Calculated properties

PBE predicts that CsAu2Al2 (I4/mmm) has a magnetic moment of 0.00 μB per formula unit.
r²SCAN gives Li4BN5 (R-3m, rhombohedral) a magnetic moment of 0.00 μB per formula unit.
r²SCAN predicts that KPdSn (P4/nmm) has a magnetic moment of 0.00 μB per formula unit.
r²SCAN predicts that PbMgBa (P4/nmm, tetragonal) has a magnetic moment of 0.00 μB per formula unit.
r²SCAN predicts that Ag2SiSe3 (Cc) has a magnetic moment of 0.00 μB per formula unit.
r²SCAN gives W4LaN5 (P4/mmm, tetragonal) a magnetic moment of 0.00 μB per formula unit.
r²SCAN+U predicts that Co2Cs2O5 (R-3m, rhombohedral) has a magnetic moment of 0.00 μB per formula unit.
PBEsol predicts that NiCo4 (Immm, orthorhombic) has a magnetic moment of 7.12 μB per formula unit.
LDA predicts that CrRh3 (P63/mmc) (remark: doubtful) has a magnetic moment of 0.27 μB per formula unit.
r²SCAN gives CdMgGe2P4 (I-4, tetragonal) a magnetic moment of 0.00 μB per formula unit.
r²SCAN+U+rVV10 predicts that InMoO3 (P21/m) has a magnetic moment of 0.00 μB per formula unit.
rev-vdW-DF2 gives Co8HfMg3 (P3m1, trigonal) a magnetic moment of 8.04 μB per formula unit.
rev-vdW-DF2 gives SnO (tin monoxide) (Cmce, orthorhombic) a magnetic moment of 0.00 μB per formula unit.
PBEsol gives Y4SbSe3 (I4/mmm, tetragonal) a magnetic moment of 0.00 μB per formula unit.
PBEsol predicts that ScFe5 (P6/mmm) (remark: another spin order may be lower) has a magnetic moment of 8.52 μB per formula unit.
optB88-vdW predicts that V3GaO8 (Cm) has a magnetic moment of 2.00 μB per formula unit.
r²SCAN predicts that CoTa2B2 (Immm, orthorhombic) has a magnetic moment of 0.00 μB per formula unit.
r²SCAN gives Cd2PtY (Cmcm, orthorhombic) a magnetic moment of 0.00 μB per formula unit.
r²SCAN+rVV10 predicts that BiAgP2Se6 (R-3, rhombohedral) has a magnetic moment of 0.00 μB per formula unit.
PBE predicts that FeNi (P4/nmm, tetragonal) has a magnetic moment of 3.11 μB per formula unit.
r²SCAN+rVV10 predicts that SnTlTe2 (R-3m, rhombohedral) has a magnetic moment of 0.00 μB per formula unit.
PBEsol+SOC predicts that Al2Ir2FeMnTi2 (P-4m2, tetragonal) has a magnetic moment of 0.88 μB per formula unit.
r²SCAN+rVV10 gives Cs2AgSbI6 (P-3m1) a magnetic moment of 0.00 μB per formula unit.
HSE06+D3 predicts that PtO2 (platinum dioxide) (I41/amd, tetragonal) has a magnetic moment of 0.00 μB per formula unit.
r²SCAN gives GaZn2Ge2As5 (C2, monoclinic) a magnetic moment of 0.00 μB per formula unit.
r²SCAN gives PrCuGaGe2 (I4mm) (remark: 4f moments left out) a magnetic moment of 0.00 μB per formula unit.
PBE+U predicts that NiRbSbO4 (R-3, rhombohedral) has a magnetic moment of 0.00 μB per formula unit.
r²SCAN predicts that VNaRb2O4 (P21/m, monoclinic) has a magnetic moment of 0.00 μB per formula unit.
r²SCAN gives KScV2F10 (Pmma) a magnetic moment of 0.00 μB per formula unit.
r²SCAN+rVV10 predicts that In6Pb3Sr2Te5 (P4/mmm, tetragonal) has a magnetic moment of 0.00 μB per formula unit.
PBE predicts that Cu3CaO4 (Pm-3n, cubic) has a magnetic moment of 0.00 μB per formula unit.
r²SCAN predicts that Mn3Li2Te2O12 (R-3, rhombohedral) has a magnetic moment of 0.00 μB per formula unit.